Computed values

Crystal & Symmetry & System & Functional & Remark & Result \\
\hline
ecandrewsite (ZnTiO$_3$) & - & F$_{\mathrm{O}}$ center, at the allowed chemical potentials that minimize its formation energy & r²SCAN with HSE06 band edges & further charges may be stable & formation energy at the VBM for charge state +1 -3.09 eV; formation energy at the VBM for charge state 0 0.79 eV \\
rubidium iodide (RbI$_3$) & #62 & O$_{\mathrm{I}}$ center, equilibrated with the material's decomposition phases, lattice site 4c (0.34, 0.25, 0.35) & r²SCAN+rVV10 with HSE06 band edges & - & formation energy at the VBM for charge state +1 1.16 eV; formation energy at the VBM for charge state 0 2.16 eV; formation energy at the VBM for charge state -1 3.26 eV \\
RhSbAs & #14 & Si$_{\mathrm{As}}$ center, at the allowed chemical potentials that minimize its formation energy & r²SCAN with HSE06 band edges & - & formation energy at the VBM for charge state 0 1.00 eV; formation energy at the VBM for charge state -1 1.01 eV \\
Zn3WN4 & Pmn21 & O on N's site, site 2a at 0 0.83 0.15, in equilibrium with the phases into which the crystal would decompose & r²SCAN with HSE06 band edges & - & formation energy at the VBM for charge state +1 -1.76 eV; formation energy at the VBM for charge state 0 1.34 eV; formation energy at the VBM for charge state -1 4.97 eV \\
BaAl(BO$_3$)F$_2$ & #190 & Mg$_{\mathrm{Al}}$ center, at the allowed chemical potentials that minimize its formation energy & r²SCAN with HSE06 band edges & - & formation energy at the VBM for charge state 0 1.69 eV; formation energy at the VBM for charge state -1 3.90 eV \\
Ca$_4$SiN$_4$ & #14 & N$_{\mathrm{i}}$ center, at the allowed chemical potentials that minimize its formation energy & r²SCAN with HSE06 band edges & further charges may be stable & formation energy at the VBM for charge state +1 0.59 eV; formation energy at the VBM for charge state 0 1.66 eV; formation energy at the VBM for charge state -1 3.15 eV; formation energy at the VBM for charge state -2 5.93 eV \\
BiSnSbO6 & P312 & Sn on Bi's site, in the growth that favours it most & r²SCAN with HSE06 band edges & further charges may be stable & formation energy at the VBM for charge state 0 1.91 eV; formation energy at the VBM for charge state -1 3.89 eV \\
β-MgMoO$_4$ & - & Li$_{\mathrm{Mg}}$ center, 4g site at (0, 0.18, 0), under growth conditions most favorable to the defect & r²SCAN with HSE06 band edges & - & formation energy at the VBM for charge state 0 1.85 eV; formation energy at the VBM for charge state -1 3.23 eV \\
tetradymite-type Bi$_2$Te$_2$Se & - & Se$_{\mathrm{Bi}}$ center, at the allowed chemical potentials that minimize its formation energy & r²SCAN+rVV10 with HSE06 band edges & - & formation energy at the VBM for charge state +1 0.97 eV; formation energy at the VBM for charge state 0 1.26 eV; formation energy at the VBM for charge state -1 1.74 eV \\
calcium gallium nitride (Ca$_3$Ga$_2$N$_4$) & #15 & C$_{\mathrm{N}}$ center, at (0.12, 0.33, 0.02), Wyckoff 8f, defect E$_{form}$ minimized over allowed chemical potentials & r²SCAN with HSE06 band edges & - & formation energy at the VBM for charge state 0 3.10 eV; formation energy at the VBM for charge state -1 4.24 eV \\
gold indium sulfide (AuInS) & #14 & Cl$_{\mathrm{S}}$ center, at the allowed chemical potentials that minimize its formation energy & r²SCAN with HSE06 band edges & further charges may be stable & formation energy at the VBM for charge state +1 -0.19 eV; formation energy at the VBM for charge state 0 1.18 eV; formation energy at the VBM for charge state -1 2.85 eV \\
yttrium scandium oxide (YSc$_3$O$_6$) & #11 & Sc$_{\mathrm{i}}$ center, at the allowed chemical potentials that minimize its formation energy & r²SCAN with HSE06 band edges & further charges may be stable & formation energy at the VBM for charge state +3 -8.23 eV; formation energy at the VBM for charge state +2 -4.92 eV \\